{"formula": "rutile SnO2", "sg": "P42/mnm", "experimental value": "electronic permittivity 3.9 (rutile), refractive index 1.997 (tetragonal, 293 K), size of the birefringence 0.096 (cassiterite (tetragonal))", "xc": "DFT-HSE06", "high-frequency dielectric constant": 3.92, "refractive index n": 1.98, "double refraction": 0.094, "below-gap reflectance": 0.108, "electronic polarizability volume [Å³ per formula unit]": 4.27}